Simulation summary

formula & space group & system & method & remark & result & measured \\
\hline
Rb2HgZn2Se4 & C2/m, no. 12 & - & r2SCAN+rVV10 & - & NN Zn–Se separation 2.43 Å; NN Hg–Se separation 2.77 Å; NN Rb–Se separation 3.48 Å & - \\
ScSbO4 & Cmmm & -2% biaxial strain in the (010) plane & WC & - & V/N 11.4 Å³ per atom & - \\
gallium antimonide-I & - & biaxial ε_∥ = +3%, (110) plane & hybrid DFT (HSE06) & doubtful: the result may have an error that comes from the set-up or the analysis & calculated band gap E_g 0.26 eV & unstrained GaSb (cubic, F-43m): band gap 0.72 eV (300 K) \\
BaBi2Se4 & Cmcm & - & HSE06 with spin–orbit coupling & - & electrical conductivity per relaxation time σ/τ of the undoped material at 300 K 0.00066 ×10¹⁸ per Ω m s; electrical conductivity per relaxation time σ/τ of the undoped material at 600 K 0.10 ×10¹⁸ per Ω m s; electrical conductivity per relaxation time σ/τ of the undoped material at 900 K 0.68 ×10¹⁸ per Ω m s & - \\
Ti3Mo2Pd & P4/mmm & - & DFT (r2SCAN) & - & Ti 3d projected DOS at the Fermi level (states/eV per Ti atom) 0.85; Mo 4d projected DOS at the Fermi level (states/eV per Mo atom) 1.07; Pd 4d projected DOS at the Fermi level (states/eV per Pd atom) 0.19 & - \\
Fm-3m NbN(100) on Imma MgB7(010) & - & - & r2SCAN+rVV10 & this method failed a lab check: work of separation & interfacial work of separation 1.74 J/m^2 & - \\
KAg2RuBr8 & P-1 & - & r2SCAN+rVV10 & - & per-atom electron population of the occupied Br(4p) states 5.3; E_F-referenced center of mass of the occupied Br 4p partial DOS -2.45 eV & - \\
K3Ra2AmO6 & C2/m, no. 12 & - & r2SCAN shifted to the HSE06 gap & - & calculated absorption onset relative to the band gap 0.07 eV; lowest photon energy with direct absorption coefficient α_dir ≥ 10 μm⁻¹ 4.79 eV; α at 589 nm (direct transitions only) 0.00 per μm; ideal solar cell efficiency η (thickness L = 0.5 μm, direct absorption) 7.4 % & - \\
TiPd4Zn3 & Pmma, no. 51 & - & DFT (r2SCAN) & - & electronic DOS at the Fermi energy 0.36 per eV per atom & - \\
3C-silicon carbide & - & Al substituting for C & r2SCAN with HSE06 band edges & further charges may be stable & emission bandwidth at 300 K for hole capture by a center of charge -1 0.38 eV & - \\
ordered Hf0.5Zr0.5AgGe2 & P4mm, no. 99 & - & DFT (r2SCAN) & - & ε_2 at 0.5 eV excluding the intraband (Drude) term 34; ε_2 at 0.75 eV excluding the intraband (Drude) term 42; ε_2 at 1 eV excluding the intraband (Drude) term 40; ε_2 at 1.25 eV excluding the intraband (Drude) term 35; ε_2 at 1.5 eV excluding the intraband (Drude) term 30; ε_2 at 2 eV excluding the intraband (Drude) term 28 & - \\
BaMnSO & P21/m, no. 11 & - & vdW-DF-C09 & - & net magnetic moment μ 0.00 Bohr magnetons per atom & - \\
Mg2AgAlTe4 & I-42m, no. 121 & (100) in-plane biaxial strain of -1.5%, no out-of-plane cell relaxation & BEEF-vdW & - & harmonic average of the effective mass of holes over crystal directions 0.428 mₑ; E_strain 3.710 meV atom⁻¹; half-trace of the in-plane stress tensor (compression negative) -1.232 GPa & - \\
BaAg2(112) (Imma) covered by Er(0001) (P63/mmc) & - & - & r2SCAN+rVV10 & - & interfacial work of separation 1.86 J/m^2; minimum distance across the interface d_min 2.89 Å; contact potential difference V_CPD 0.55 eV & - \\
RbAgSe4 & P212121 & - & r2SCAN+rVV10 & - & specific isochoric heat capacity c_v at T = 298 K 0.284 kJ/(kg K) & - \\
CaMo2B6 & Immm, no. 71 & - & DFT (r2SCAN) & - & C_abs/V of a small sphere in water (400–700 nm) 18 μm²/μm³; C_abs/V of a small sphere in water (700–1350 nm) 7.3 μm²/μm³ & - \\
CeRuAsN & P4/nmm & - & DFT (r2SCAN) & - & theoretical density 7.99 g cm⁻³; signed distance to the hull of all other phases (positive above) -106 meV atom⁻¹; cohesive energy 5.65 eV atom⁻¹; density of states at the Fermi level 0.32 per eV per atom & - \\
BaTiTa2O8 & C2/m, no. 12 & - & SevenNet-l3i5+D3(BJ) (machine-learned potential) & - & V/N 16.7 Å³ per atom & - \\
o-silicon diphosphide & Pnma, no. 62 & - & r2SCAN+rVV10 & - & electron effective mass parallel to the layers 0.28 mₑ; density of states effective mass for electrons 1.9 mₑ; conduction band effective density of states N_c at 300 K 6.8e+19 per cm³; energy separation between the two lowest conduction bands 0.00 eV; effective hole mass 1.1 mₑ; in-plane m_h* 0.95 mₑ & - \\
Cd5Zn2Se2Te5 & R3m & +2.4% uniaxial strain along [0001], other dimensions held & DFT (PBEsol) & - & E_strain 3.875 meV atom⁻¹; σ (uniaxial, tension positive) 1.855 GPa & - \\
NiPd2Pt2 & R-3m & - & DFT (r2SCAN) & - & lightness (L*) 86; a* value 2; b* 2; chroma (C*_ab) 3 & - \\
ruthenium(III) iodide (011) & Pmmn, no. 59 & - & r2SCAN+rVV10 & - & surface energy 0.15 J/m^2 & - \\
NiSi2 on Si(110), with Se segregation & - & - & DFT (r2SCAN) & - & specific interfacial energy 0.84 J/m^2 & - \\
CoFe2(PO4)3 & R-3c, no. 167 & - & r2SCAN+U shifted to the HSE06 gap & - & calculated absorption onset relative to the band gap 0.01 eV; lowest photon energy with direct absorption coefficient α_dir ≥ 10 μm⁻¹ 1.86 eV; α at 589 nm (direct transitions only) 20 per μm; ideal solar cell efficiency η (thickness L = 0.5 μm, direct absorption) 26.8 % & - \\